Q: What does hybrid DFT (HSE06) give for BiCrI6 (C2)?
A: The calculated minimum direct band gap is 1.93 eV and the calculated band gap with SOC is 1.58 eV.

Q: What does r2SCAN+U give for Rb2PuCl6 (Cmc21)?
A: The calculated minimum direct band gap is 1.67 eV and the calculated band gap with SOC is 1.51 eV.

Q: What does HSEsol give for SrSn3Se4 (Pm)?
A: The calculated minimum direct band gap is 0.88 eV, the calculated band gap with SOC is 0.75 eV, the density is 5.83 g/cc and the energy above the lowest-energy combination of other phases is 31 meV/atom.

Q: What does hybrid DFT (HSE06) give for K3AsBr6 (P21/c)?
A: The calculated minimum direct band gap is 3.95 eV and the calculated band gap with SOC is 3.78 eV.